Calculations on ScMg6Zr (P4/mmm) with r²SCAN yield a rigidity modulus of 28.9 GPa, an E of 72.8 GPa, a Poisson's ratio of 0.26, a D$_{calc}$ of 2.60 g/cm3, a bulk modulus −V(∂P/∂V) of 50.1 GPa and a universal elastic anisotropy (A$_{U}$) of 2.8.

With r²SCAN, we obtain for Li$_{2}$GaRhTi$_{2}$O$_{8}$ (Cmc2$_{1}$, orthorhombic) a rigidity modulus of 84 GPa and an E of 215 GPa.

Calculations on BaRu$_{4}$B$_{4}$ (P4$_{2}$/n, tetragonal) with r²SCAN yield a rigidity modulus of 89.5 GPa, an E of 235 GPa, a Poisson's ratio of 0.31, a D$_{calc}$ of 8.25 g/cm3, a bulk modulus −V(∂P/∂V) of 207 GPa and a universal elastic anisotropy (A$_{U}$) of 0.30.

Calculations on Ba$_{3}$ScSn$_{2}$O$_{9}$ (P-3m1, trigonal) with r²SCAN yield a rigidity modulus of 82.5 GPa, an E of 208 GPa, a Poisson's ratio of 0.26, a D$_{calc}$ of 6.49 g/cm3, a bulk modulus −V(∂P/∂V) of 146 GPa and a universal elastic anisotropy (A$_{U}$) of 0.03.

With r2SCAN+rVV10, we obtain for C2H10CdCl4N2 (P21/c) a rigidity modulus of 9.0 GPa, an E of 24.4 GPa, a Poisson's ratio of 0.36, a D$_{calc}$ of 2.31 g/cm3, a bulk modulus −V(∂P/∂V) of 29.2 GPa and a universal elastic anisotropy (A$_{U}$) of 0.27.

Calculations on ZrNb7 (R-3m) with r²SCAN yield a rigidity modulus of 19.2 GPa, an E of 55.3 GPa, a Poisson's ratio of 0.44, a D$_{calc}$ of 8.29 g/cm3, a bulk modulus −V(∂P/∂V) of 158 GPa and a universal elastic anisotropy (A$_{U}$) of 4.0.

Calculations on BaInAlF$_{6}$ (P3m1, trigonal) with r²SCAN yield a rigidity modulus of 19.5 GPa, an E of 51.7 GPa, a Poisson's ratio of 0.32, a D$_{calc}$ of 5.00 g/cm3, a bulk modulus −V(∂P/∂V) of 45.9 GPa and a universal elastic anisotropy (A$_{U}$) of 0.28.

Calculations on Ag3SiP7 (P21/m) with r²SCAN yield a rigidity modulus of 39.9 GPa, an E of 103 GPa, a Poisson's ratio of 0.29, a D$_{calc}$ of 4.58 g/cm3, a bulk modulus −V(∂P/∂V) of 79.8 GPa and a universal elastic anisotropy (A$_{U}$) of 1.2.